Calculated properties

RhSbSe<sub>4</sub> (space group C2/m, monoclinic)
functional: r2SCAN+rVV10
atomic volume: 24 A^3/atom